Crystal & Space group & Method & Result \\
\hline
monoclinic WHgO₄ & C2/c, No. 15 & G₀W₀@r²SCAN (with r²SCAN's spin-orbit coupling added) & calculated direct QP gap (G₀W₀+SOC) 4.38 eV; calculated minimum direct gap minus fundamental gap from G0W0 with spin-orbit coupling 0.28 eV \\
rhombohedral Zn₂Li₃ & R3̄m, No. 166 & GGA-PBEsol & ρph(300 K) in the ab plane 11.19 μΩ·cm; phonon-induced electrical resistivity in the c direction at 300 K 26.45 μΩ·cm; electron-phonon coupling strength λ 0.505; electronic mean free path at T = 300 K 7.839 nm \\
orthorhombic CdBa₂As₂ & Cmc2₁, No. 36 & r²SCAN with spin-orbit coupling & spin splitting at the bottom of the conduction band with the r2SCAN meta-GGA 0.000 meV; αR (CBM, r2SCAN) 0.08 eV Å; fraction of the CBM spin texture along a single axis (r2SCAN) 53 %; overall single-axis fraction of the CBM spin texture (r2SCAN) 53 %; valence-band-edge valley splitting calculated with r²SCAN 0.000 meV \\
tetragonal Ga₂MnNaAs & P4/nmm, No. 129 & r²SCAN & ρ 4.91 g/cm³; formation energy with respect to competing phases 63 meV per atom; cohesive energy per atom 2.94 eV atom⁻¹; DOS at EF 0.30 per eV per atom \\